First-principles data

At the HSE06 with spin–orbit coupling level, BaAg2GeSe3S in P1 shows an intrinsic carrier concentration at 600 K of 4.1e+14 per cm³ and an intrinsic carrier concentration at 900 K of 3.1e+16 per cm³.
According to r2SCAN+rVV10 with HSE06 band edges, Fe incorporated on the Cd sublattice in monoclinic Ag2CdSiTe2Se2 in C2 has a zero-phonon line for electron capture in charge state +1 of 1.17 eV, a lattice relaxation energy for electron capture by the +1 charge state of 0.09 eV, an E_em (radiative e⁻ capture, initial charge +1) of 1.08 eV and an emission bandwidth at 300 K for electron capture by a center of charge +1 of 0.16 eV.
According to PBEsol, Ca2AuIn3 in Cm has a bulk modulus B_0 of 53 GPa.
According to r2SCAN+rVV10, monoclinic Tl5AsSe in P2_1/m has an average partial charge on thallium by Bader partitioning of 0.32 e, an average partial charge on arsenic by Bader partitioning of -0.73 e and an average partial charge on selenium by Bader partitioning of -0.86 e.
According to r2SCAN, tetragonal Ag3ZnGa12 in P4/mmm has an Ag–Ga nearest-neighbor distance of 2.88 angstrom, a nearest-neighbour Ga–Ga distance of 2.88 angstrom and a Zn–Ga nearest-neighbor distance of 2.88 angstrom.
According to r2SCAN, monoclinic Ag2Al2GeS6 in C2/m has a m*_h,b of 0.61 mₑ, a hole eff. mass (2° from [10−1]) of 0.85 mₑ and a hole eff. mass (6° from [101]) of 1.6 mₑ.
At the HSE06 with spin–orbit coupling level, electrons in RbSc(SeO3)2 in P63mc shows a thermoelectric power at 300 K and a carrier density of 1e+18 cm⁻³ of -733 μV/K, a thermoelectric power at 300 K and a carrier density of 1e+19 cm⁻³ of -535 μV/K, a thermoelectric power at 300 K and a carrier density of 1e+20 cm⁻³ of -338 μV/K and a thermoelectric power at 300 K and a carrier density of 1e+21 cm⁻³ of -152 μV/K.
According to r2SCAN, a neutral Ta-on-Zr antisite (site 1 of 2) in a sheet of Zr2TaSnSe8 (36-atom cell) has a work function of 5.45 eV.
According to r2SCAN with HSE06 band edges, O vacancy in gamma-BiB3O6 in P21/c (site 4e at 0.19 0.53 0.32, in the growth that favours it most) (remark: further charges may be stable) has a formation energy for E_F in the middle of the band gap of 0.74 eV.
According to LDA, tetragonal YAuZnAl2 in I4mm has an average DOS within approximately ±0.2 eV of the Fermi level of 0.393 states/eV per atom.
At the PBEsol level, CdBe4S2Se3 in R3m shows a low-frequency dielectric constant of 8.4.
At the r2SCAN+rVV10 shifted to the HSE06 gap level, monoclinic At2Cl in C2 shows a calculated optical absorption onset relative to E_g of 0.21 eV, an E_onset (direct absorption, α = 10/μm) of 2.33 eV, a direct absorption coefficient at 589 nm of 0.00 per μm and a theoretical maximum power conversion efficiency of a 0.5 μm thick solar cell from direct absorption of 15.8 %.
At the r2SCAN+rVV10 level, zinc-blende ZnTe(100) on a h-YInO3(10-10) substrate shows a work of interfacial separation of 1.09 J/m², a minimum atom–atom distance between film and substrate of 1.92 angstrom and an interface dipole of 1.34 eV.
According to r2SCAN+DMFT at 600 K with a fixed double counting, paramagnetic, Ti10Ga3Sb3 in P-62m has a DMFT spectral gap in the paramagnetic state of 0.0 eV, a DMFT mass enhancement 1/Z of 1.25, a Sommerfeld parameter γ per f.u. in dynamical mean-field theory (DMFT) of 33.9 mJ/(mol K²), an instantaneous local moment from dynamical mean-field theory of 1.636 μB and a DMFT local moment m_loc on long timescales of 0.17 μB.
According to N12, Fe3CoPt4 in P4/mmm has a magnetic moment of 1.45 μB/atom.
According to r2SCAN+rVV10, monoclinic Y2SiO5(10-1) on a hexagonal InGaO3(10-10) substrate has a work of interfacial separation of 1.21 J/m², a minimum atom–atom distance between film and substrate of 1.88 angstrom and an interface dipole of 1.01 eV.
At the PBEsol level, monoclinic BaSiTe3 in C2/m shows a calculated electronic band gap of 0.67 eV.
At the r2SCAN level, monoclinic Ag3AlSn in P2_1/m shows an atomic volume of 18.6 Å3/atom.
According to r2SCAN, orthorhombic Nb2RhZn in Pmmm has a stiffness matrix element C11 of 325 GPa, a stiffness matrix element C12 of 139 GPa, a stiffness matrix element C13 of 104 GPa, a stiffness matrix element C22 of 292 GPa, a stiffness matrix element C23 of 154 GPa and a stiffness matrix element C33 of 318 GPa.
According to r2SCAN+rVV10, orthorhombic BaZnOS in Cmcm has a crystal density of 5.42 g/cm³, an energy relative to the most stable decomposition products of -39 meV atom⁻¹ and an atomization energy per atom of 4.55 eV per atom.
At the r2SCAN level, tetragonal Mg7Au2In in I4/mmm shows a resistivity–mean free path product along the worst axis of 17.3 ×10⁻¹⁶ Ω m².
At the r2SCAN+U level, hexagonal GaVO3 in P6_3/mmc shows a calculated minimum vertical gap between the valence and conduction bands of 1.34 eV.
At the r2SCAN+rVV10 with HSE06 band edges level, Sn incorporated on the As sublattice in monoclinic InAsSe3 in C2/m (remark: further charges may be stable) shows a zero-phonon line for electron capture in charge state 0 of 0.49 eV, a lattice relaxation energy for electron capture by the 0 charge state of 0.45 eV, a ⟨ħω⟩ (e⁻ capture, initial q = 0) of 17 meV, a lower bound on the HR factor for electron capture at charge 0 of 26.4 and a classical electron capture barrier for charge state 0 of 0.00 eV.
At the r2SCAN+U level, orthorhombic Tl2NiCl3F in Immm shows an a-axis electron effective mass of 13 mₑ, an electron effective mass along b of 14 mₑ and an electron effective mass along c of 16 mₑ.
At the r2SCAN+rVV10 level, Fm-3m Ag(111) on P63/mcm Ti5Si3(10-11), fit 4 shows a work of interfacial separation of 2.45 J/m², a minimum atom–atom distance between film and substrate of 2.50 angstrom and a contact potential difference of 0.973 eV.
According to HSE06, cubic MgYPt2 in Fm-3m has a min. optical phonon freq. at Γ (imag. as negative) of 64.21 cm^-1.
At the r2SCAN+U level, Zn2Ni3O8 in C2/m (at 300 K) shows a phonon frequency below which 50% of the heat is carried for a grain size of 100 nm of 95 cm^-1 and a phonon frequency below which 90% of the heat is carried for a grain size of 100 nm of 293 cm^-1.
According to HSE06 with spin–orbit coupling, holes in anti-Ruddlesden–Popper Ca4As2O in I4/mmm has a maximum PF/τ at 600 K with a Seebeck coefficient of at least 100 μV/K in magnitude of 16 ×10¹⁰ W/(m K² s).
According to PET-OMAD-S (machine-learned potential), rhombohedral B4PBiSb2 in R3m has a min. optical phonon freq. at Γ (imag. as negative) of 50.96 cm^-1.
According to r2SCAN, orthorhombic YZr3Ir2(001) surface in Pmc2_1 (terminated by Zr over Ir, Ir, Zr and Zr) has a work function of 3.35 eV.
According to GW (G₀W₀@PBEsol), B2 CoSi (-1.5% biaxial strain in the (001) plane) has an average DOS within approximately ±0.2 eV of the Fermi level of 0.703 states/eV per atom and a spin polarization ratio near the Fermi energy of -46.55 %.
At the r2SCAN, for the best-conducting or the mean polarisation level, tetragonal MgSc2S3 in I4/mmm shows a lowest plasmon excitation energy (polarization-averaged or polarized along the best-conducting direction) of 2.43 eV.